First-principles data

[SCAN+rVV10] hexagonal SnZnO2 [P63mc]: cell volume (Z = 2) = 119.8 Å³
[rVV10] triclinic C28H26N4S4 [P-1] (remark: doubtful: the cell isn't fully relaxed): unit cell volume (62 atoms) = 625.8 Å³
[GAM] hexagonal copper trifluoride (CuF3) [P6322]: cell volume V = 92.36 Å³, number of atoms in the cell = 8
[DFT-r2SCAN] Tl2Fe3S4 [Ibam]: cell volume (36 atoms) = 777.6 Å³
[PET-OMAD-S+D3(BJ) (machine-learned potential)] wurtzite zinc monoselenide: unit cell volume = 86.69 Å³, number of atoms in the cell = 4
[DFT-r2SCAN] rhombohedral Sn2Te2Se [R-3m]: volume of the conventional unit cell (hexagonal axes, 15 atoms) = 462.8 Å³, volume per atom = 30.85 Å³
[DFT-r2SCAN] tetragonal SrZn3Al [I4mm]: cell volume V = 205.0 Å³, number of atoms in the cell = 10
[mBEEF] WC-type niobium(III) nitride [P-6m2]: volume of the unit cell = 21.39 Å³, number of formula units Z = 1, volume per atom = 10.69 Å³
[vdW-DF-cx] cubic Sn3Pb5 [P-43m]: unit-cell volume = 313.0 Å³, number of atoms in the cell = 8, volume per atom = 39.12 Å³
[DFT-PBEsol] Ag2CdSiTe4 [I-42m]: volume of the conventional unit cell = 489.0 Å³, number of formula units Z = 2
[GFN1-xTB (tight binding)] tetragonal NbIr8 [I4/mmm]: volume of the conventional unit cell (18 atoms) = 272.2 Å³, volume per atom = 15.12 Å³
[DFT-HSE06] monoclinic SrGe(AsO4)2 [C2/m]: volume of the unit cell = 319.4 Å³, number of formula units Z = 2